Computed values

At the PET-MAD, harmonic, on a structure that the potential relaxed and DFT didn't level, orthorhombic Sc2Ge5 [Pmmn, no. 59] shows an ω_upper/ω_lower of the lowest phonon gap (MLIP, 1 if none) of 1, a MLIP zero-point energy E_ZPE of 30.0 meV per atom and a vibrational entropy at 298 K by a learned potential of 235.9 J/(mol K). According to PET-MAD, harmonic, on a structure that the potential relaxed and DFT didn't, orthorhombic Sr2Y2O5 [Pbam, no. 55] has an ω_upper/ω_lower of the lowest phonon gap (MLIP, 1 if none) of 1, a MLIP zero-point energy E_ZPE of 50.6 meV per atom and a vibrational entropy at 298 K by a learned potential of 212.4 J/(mol K). According to a learned potential, harmonic, on a structure that the potential relaxed and DFT didn't, monoclinic AgCdBeInTe4 [Pc, no. 7] has an ω_upper/ω_lower of the lowest phonon gap (MLIP, 1 if none) of 2.2, a MLIP zero-point energy E_ZPE of 27.5 meV per atom and a vibrational entropy at 298 K by a learned potential of 330.4 J/(mol K). At the a learned potential, harmonic, on a structure that the potential relaxed and DFT didn't level, rhombohedral SrPbO3 [R-3, no. 148] shows an ω_upper/ω_lower of the lowest phonon gap (MLIP, 1 if none) of 1.09, a MLIP zero-point energy E_ZPE of 53.3 meV per atom and a vibrational entropy at 298 K by a learned potential of 123.0 J/(mol K). According to a learned potential, harmonic, on a structure that the potential relaxed and DFT didn't, trigonal Bi3Ge6MoO18 [P3, no. 143] has an ω_upper/ω_lower of the lowest phonon gap (MLIP, 1 if none) of 1.02, a MLIP zero-point energy E_ZPE of 70.9 meV per atom and a vibrational entropy at 298 K by a learned potential of 616 J/(mol K). At the a learned potential, harmonic, on a structure that the potential relaxed and DFT didn't level, rhombohedral KMnVO4 [R-3, no. 148] shows an ω_upper/ω_lower of the lowest phonon gap (MLIP, 1 if none) of 1.06, a MLIP zero-point energy E_ZPE of 63.4 meV per atom and a vibrational entropy at 298 K by a learned potential of 157.5 J/(mol K). According to a learned potential, harmonic, on a structure that the potential relaxed and DFT didn't, hexagonal Zr5Pt3 [P63/mcm, no. 193] has an ω_upper/ω_lower of the lowest phonon gap (MLIP, 1 if none) of 1, a MLIP zero-point energy E_ZPE of 24.0 meV per atom and a vibrational entropy at 298 K by a learned potential of 315.2 J/(mol K). According to PET-MAD, harmonic, on a structure that the potential relaxed and DFT didn't, monoclinic SrHfPtAu2 [P21/m, no. 11] has an ω_upper/ω_lower of the lowest phonon gap (MLIP, 1 if none) of 1, a MLIP zero-point energy E_ZPE of 17.6 meV per atom and a vibrational entropy at 298 K by a learned potential of 235.0 J/(mol K). At the PET-MAD, harmonic, on a structure that the potential relaxed and DFT didn't level, monoclinic Sc2WO5 [P21/c, no. 14] shows an ω_upper/ω_lower of the lowest phonon gap (MLIP, 1 if none) of 1, a MLIP zero-point energy E_ZPE of 68.6 meV per atom and a vibrational entropy at 298 K by a learned potential of 134.4 J/(mol K). According to PET-MAD, harmonic, on a structure that the potential relaxed and DFT didn't, rhombohedral In2AlO4 [R-3m, no. 166] has an ω_upper/ω_lower of the lowest phonon gap (MLIP, 1 if none) of 1, a MLIP zero-point energy E_ZPE of 68.8 meV per atom and a vibrational entropy at 298 K by a learned potential of 131.6 J/(mol K). When CsClO4 (Pnma) is measured, the standard entropy is 175.1 J/(mol K) (298 K). According to a learned potential, harmonic, on a structure that the potential relaxed and DFT didn't, CsClO4 [P2/c] has an ω_upper/ω_lower of the lowest phonon gap (MLIP, 1 if none) of 3.17, a MLIP zero-point energy E_ZPE of 81.2 meV per atom and a vibrational entropy at 298 K by a learned potential of 174.0 J/(mol K). At the PET-MAD, harmonic, on a structure that the potential relaxed and DFT didn't level, orthorhombic Ba2TiSiP4 [Fddd, no. 70] shows an ω_upper/ω_lower of the lowest phonon gap (MLIP, 1 if none) of 1.09, a MLIP zero-point energy E_ZPE of 39.3 meV per atom and a vibrational entropy at 298 K by a learned potential of 259.2 J/(mol K).